1. La3CoAlS7 [P63]: DFT-r2SCAN unit-cell volume (24 atoms) 547.0 Å³
2. tetragonal ScTiFe2 [P4/mmm, No. 123]: DFT-r2SCAN unit-cell volume 61.52 Å³, number of atoms in the cell 4, volume per atom 15.38 Å³
3. rhombohedral Li2PdAg2 [R-3m, No. 166]: rev-vdW-DF2 unit-cell volume (hexagonal axes, 15 atoms) 230.5 Å³, volume per atom 15.37 Å³
4. tetragonal VNb2Mn3 [I4/mmm, No. 139]: MACE-MPA-0 (machine-learned potential) unit-cell volume 328.2 Å³, number of formula units Z 4
5. cubic Fr2KLuI6 [Fm-3m, No. 225]: DFT-PBEsol unit-cell volume 1915 Å³, number of atoms in the cell 40
6. O3-NaCoO2 [R-3m]: PET-MAD-S 1.6+D3(BJ) (machine-learned potential) unit-cell volume (hexagonal axes, 12 atoms) 109.9 Å³
7. hexagonal BaLa3As3S [P6_3/mmc, No. 194]: DFT-r2SCAN unit-cell volume (Z = 2) 483.5 Å³
8. tetragonal VCo2Zn [P4/mmm, No. 123]: PET-OMat-S (machine-learned potential) unit-cell volume 47.57 Å³, number of atoms in the cell 4, volume per atom 11.89 Å³